First-principles data

Within r2SCAN, Ag<sub>8</sub>In<sub>3</sub>(001) in P2<sub>1</sub>/m, monoclinic is found to have a surface energy of 0.75 J/m2.

Within r2SCAN+rVV10, MgSnTe<sub>2</sub> in P3m1, trigonal is found to have an isochoric specific heat at 298 K of 0.241 J/(g K).

Within r2SCAN, Ti4CN3 in Pm-3m (at 600 K) is found to have a median free path (heat carriers) of 81 nm, a median speed (heat carriers) of 5.3 km/s and a median lifetime (heat carriers) of 9.5 ps.

Within r2SCAN, AlMoSbO6 in P-31c is found to have a field gradient Vzz (O) of -7.79 ×10²¹ V/m², a field gradient's asymmetry (O) of 0.96, a quadrupole coupling size (O) of 4.82 MHz and a highest NQR line (O) of 1.28 MHz.